Calculated properties

Crystal	Symmetry	Functional	Result
quartz-type GeO2	-	SevenNet-l3i5+D3(BJ) (machine-learned potential)	volume of the unit cell (Z = 3) 123.9 Å³
WMoS2Te2	P3m1	PBE+D3(BJ)	volume of the conventional unit cell 245.5 Å³; number of formula units Z 2
ScMn2 Laves phase	-	r2SCAN+D3	unit-cell volume (12 atoms) 196.2 Å³; volume per atom 16.35 Å³
Zn3CdTe4	Amm2	WC	cell volume V (16 atoms) 494.2 Å³